First-principles data

r²SCAN predicts that GaZrO3 in P21/c (no spin) has a ρ_calc of 5.54 g/cm³ and an atomisation energy per atom of 6.34 eV per atom.